Compound & Space group & Theory & Remark & Result \\
\hline
TiRhAs & Pnma & r2SCAN with spin–orbit coupling & The undoped crystal's own electrons and holes change the coefficient by 10 μV/K or more up to 10²¹ per cm³ at 300 K, up to 10²¹ at 600 K and up to 10²¹ at 900 K, and the second set's often at heavier doping and lower temperature too. Those values hang on the overlap, and on giving electrons and holes the same relaxation time. r2SCAN can close a real gap. HSE06 gives these bands no gap & intrinsic σ/τ at room temperature 20 ×10¹⁸ per Ω m s; intrinsic σ/τ at 600 K 28 ×10¹⁸ per Ω m s; intrinsic σ/τ at 900 K 34 ×10¹⁸ per Ω m s \\
PtSnTe & Pca21 & r2SCAN with spin–orbit coupling & The undoped crystal's own electrons and holes change the coefficient by 10 μV/K or more up to 10¹⁹ per cm³ at 300 K, up to 10²⁰ at 600 K and up to 10²⁰ at 900 K, and the second set's often at heavier doping and lower temperature too. Those values hang on the gap, and on giving electrons and holes the same relaxation time. r2SCAN usually makes a gap too narrow. HSE06 gives these bands a gap of 0.17 eV & undoped conductivity σ along lattice vector c divided by scattering time τ at room temperature 0.58 ×10¹⁸ per Ω m s; undoped conductivity σ along lattice vector c divided by scattering time τ at 600 K 3.1 ×10¹⁸ per Ω m s; undoped conductivity σ along lattice vector c divided by scattering time τ at 900 K 7.7 ×10¹⁸ per Ω m s \\
Ba2Ca2Bi2Se & I4/mmm & r2SCAN with spin–orbit coupling & The undoped crystal's own electrons and holes change the coefficient by 10 μV/K or more up to 10¹⁸ per cm³ at 600 K and up to 10¹⁹ at 900 K, and the second set's often at heavier doping and lower temperature too. Those values hang on the gap, and on giving electrons and holes the same relaxation time. r2SCAN usually makes a gap too narrow. HSE06 gives these bands a gap of 0.45 eV & σ$_{aa}$/τ at zero doping and T = 300 K 0.0033 ×10¹⁸ per Ω m s; σ$_{aa}$/τ at zero doping and T = 600 K 0.21 ×10¹⁸ per Ω m s; σ$_{aa}$/τ at zero doping and T = 900 K 1.0 ×10¹⁸ per Ω m s; undoped conductivity σ along lattice vector c divided by scattering time τ at room temperature 0.00054 ×10¹⁸ per Ω m s; undoped conductivity σ along lattice vector c divided by scattering time τ at 600 K 0.046 ×10¹⁸ per Ω m s; undoped conductivity σ along lattice vector c divided by scattering time τ at 900 K 0.24 ×10¹⁸ per Ω m s \\
Ca$_{3}$SnH$_{2}$ & Cmcm, orthorhombic & r2SCAN with spin–orbit coupling & The undoped crystal's own electrons and holes change the coefficient by 10 μV/K or more up to 10¹⁹ per cm³ at 600 K and up to 10²⁰ at 900 K, and the second set's often at heavier doping and lower temperature too. Those values, of which some even have their sign reversed, hang on the gap, and on giving electrons and holes the same relaxation time. r2SCAN usually makes a gap too narrow. HSE06 gives these bands a gap of 0.51 eV & intrinsic σ/τ at room temperature 0.0015 ×10¹⁸ per Ω m s; intrinsic σ/τ at 600 K 0.14 ×10¹⁸ per Ω m s; intrinsic σ/τ at 900 K 0.87 ×10¹⁸ per Ω m s \\
stannite-type Cu$_{2}$MgSnS$_{4}$ & - & r2SCAN with spin–orbit coupling & The undoped crystal's own electrons and holes change the coefficient by 10 μV/K or more up to 10¹⁸ per cm³ at 600 K and up to 10¹⁹ at 900 K, and the second set's often at heavier doping and lower temperature too. Those values, of which some even have their sign reversed, hang on the gap, and on giving electrons and holes the same relaxation time. r2SCAN usually makes a gap too narrow. HSE06 gives these bands a gap of 1.47 eV & intrinsic σ/τ at room temperature 1.4e-05 ×10¹⁸ per Ω m s; intrinsic σ/τ at 600 K 0.015 ×10¹⁸ per Ω m s; intrinsic σ/τ at 900 K 0.20 ×10¹⁸ per Ω m s \\
CuGaTe2 & R3m & r2SCAN with spin–orbit coupling & The undoped crystal's own electrons and holes change the coefficient by 10 μV/K or more up to 10²⁰ per cm³ at 300 K, up to 10²¹ at 600 K and up to 10²¹ at 900 K, and the second set's often at heavier doping and lower temperature too. Those values, of which some even have their sign reversed, hang on the overlap, and on giving electrons and holes the same relaxation time. r2SCAN can close a real gap. HSE06 gives these bands no gap & intrinsic σ/τ at room temperature 34 ×10¹⁸ per Ω m s; intrinsic σ/τ at 600 K 39 ×10¹⁸ per Ω m s; intrinsic σ/τ at 900 K 45 ×10¹⁸ per Ω m s \\
Ag2GeTe2Se & Cmc21 & r2SCAN with spin–orbit coupling & The undoped crystal's own electrons and holes change the coefficient by 10 μV/K or more up to 10¹⁸ per cm³ at 300 K, up to 10¹⁹ at 600 K and up to 10²⁰ at 900 K, and the second set's often at heavier doping and lower temperature too. Those values, of which some even have their sign reversed, hang on the gap, and on giving electrons and holes the same relaxation time. r2SCAN usually makes a gap too narrow. HSE06 gives these bands a gap of 0.53 eV & undoped conductivity σ along lattice vector c divided by scattering time τ at room temperature 0.12 ×10¹⁸ per Ω m s; undoped conductivity σ along lattice vector c divided by scattering time τ at 600 K 1.1 ×10¹⁸ per Ω m s; undoped conductivity σ along lattice vector c divided by scattering time τ at 900 K 2.7 ×10¹⁸ per Ω m s \\
Ba$_{3}$SnO & Imma, orthorhombic & r2SCAN with spin–orbit coupling & The undoped crystal's own electrons and holes change the coefficient by 10 μV/K or more up to 10¹⁹ per cm³ at 300 K, up to 10²⁰ at 600 K and up to 10²⁰ at 900 K, and the second set's often at heavier doping and lower temperature too. Those values hang on the gap, and on giving electrons and holes the same relaxation time. r2SCAN can close a real gap & σ$_{aa}$/τ at zero doping and T = 300 K 1.7 ×10¹⁸ per Ω m s; σ$_{aa}$/τ at zero doping and T = 600 K 4.5 ×10¹⁸ per Ω m s; σ$_{aa}$/τ at zero doping and T = 900 K 7.7 ×10¹⁸ per Ω m s; intrinsic σ/τ along b at room temperature 1.7 ×10¹⁸ per Ω m s; intrinsic σ/τ along b at 600 K 4.4 ×10¹⁸ per Ω m s; intrinsic σ/τ along b at 900 K 7.5 ×10¹⁸ per Ω m s \\
AgSnVO5 & C2/c & r2SCAN with spin–orbit coupling & The undoped crystal's own electrons and holes change the coefficient by 10 μV/K or more up to 10¹⁸ per cm³ at 900 K, and the second set's often at heavier doping and lower temperature too. Those values hang on the gap, and on giving electrons and holes the same relaxation time. r2SCAN usually makes a gap too narrow. HSE06 gives these bands a gap of 2.76 eV; The holes are so heavy that they may hop rather than move in bands, which the calculation assumes & intrinsic σ/τ at 900 K 0.00076 ×10¹⁸ per Ω m s \\
VP$_{2}$ & C2/m, monoclinic & r2SCAN with spin–orbit coupling & The undoped crystal's own electrons and holes change the coefficient by 10 μV/K or more up to 10²¹ per cm³ at 300 K, up to 10²¹ at 600 K and up to 10²¹ at 900 K, and the second set's often at heavier doping and lower temperature too. Those values, of which some even have their sign reversed, hang on the overlap, and on giving electrons and holes the same relaxation time. r2SCAN can close a real gap. HSE06 gives these bands no gap & intrinsic σ/τ at room temperature 30 ×10¹⁸ per Ω m s; intrinsic σ/τ at 600 K 37 ×10¹⁸ per Ω m s; intrinsic σ/τ at 900 K 46 ×10¹⁸ per Ω m s \\
ordered Mg$_{0.2}$Cd$_{0.8}$Te & R3m, rhombohedral & r2SCAN with spin–orbit coupling & - & intrinsic σ/τ at 600 K 3.1e-05 ×10¹⁸ per Ω m s; intrinsic σ/τ at 900 K 0.0026 ×10¹⁸ per Ω m s \\
SrZn2P2 & P-3m1 & r2SCAN with spin–orbit coupling & The undoped crystal's own electrons and holes change the coefficient by 10 μV/K or more up to 10¹⁸ per cm³ at 900 K, and the second set's often at heavier doping and lower temperature too. Those values hang on the gap, and on giving electrons and holes the same relaxation time. r2SCAN usually makes a gap too narrow. HSE06 gives these bands a gap of 1.45 eV & intrinsic σ/τ at 600 K 0.00027 ×10¹⁸ per Ω m s; intrinsic σ/τ at 900 K 0.017 ×10¹⁸ per Ω m s \\